First-principles data

r2SCAN run on Ag3 Al3 Zn2 (P1̄, no. 2) finished: C45 = 5.5 GPa, C46 = 1.2 GPa, C56 = 0.1 GPa
r2SCAN+rVV10 run on C₂₄H₃₄O₆ (C2, no. 5) finished: VB1–VB2 splitting = 0.00 eV
r2SCAN run on Al4 B1 In1 P2 Sb4 (Pmm2, no. 25), superlattice with 1/1 periodicity finished: mean atomic volume = 25.2 A^3/atom
r2SCAN with independent particles and HSE06's gap, where absorption reaches 1 per μm run on O6 Rb1 Te2 Y1 (Pnma, no. 62), structure from r2SCAN relaxation finished: theoretical optical bandgap = 4.63 eV
PBEsol run on Si5 Sn3 (R3m, no. 160), at p = 4 GPa finished: lowest optical-branch frequency at the BZ center (negative for an imaginary mode) = 42.16 1/cm
HSE06 run on Hf2MoC3 (C2/m) finished: theoretical E_g = 0.00 eV
PET-OMAD-S (machine-learned potential) run on O4 V1 Y1 (P4/nbm, no. 125) finished: bulk modulus B = 148 GPa [observed: O4 V1 Y1 (I41/amd): bulk modulus 138 GPa]
r2SCAN run on C2 Cr4 Ga1 Zn1 (P6̄m2, no. 187) finished: density of states at the Fermi energy = 0.30 per eV per atom
r2SCAN+U+rVV10 run on K3NaCr2Cl9 (P-3m1) finished: K 3p orbital occupancy per atom = 6.0, normalized first moment of the occupied K 3p projected density of states about the VBM = -13.73 eV, Cr 3d orbital occupancy per atom = 4.5, normalized first moment of the occupied Cr 3d projected density of states about the VBM = -3.24 eV, Cl 3p orbital occupancy per atom = 5.6, normalized first moment of the occupied Cl 3p projected density of states about the VBM = -3.62 eV
HSEsol run on F1 In16 S16 Se7 (Pm, no. 6) finished: theoretical E_g = 2.28 eV
rVV10 run on In3GaTe2SeS (Cm), +4.5% shear strain between [001] and [010] finished: lowest optical-branch frequency at the BZ center (negative for an imaginary mode) = 35.81 1/cm
SevenNet-l3i5+D3(BJ) (machine-learned potential) run on Br1 H4 In1 Na2 O4 (P4/nmm, no. 129) finished: modulus of rigidity (Hill average) = 12.68 GPa, modulus of elasticity (Hill average) = 33.80 GPa, elastic stiffness constant C11 = 42.86 GPa, elastic stiffness constant C12 = 28.19 GPa, elastic stiffness constant C13 = 28.91 GPa, elastic stiffness constant C33 = 45.25 GPa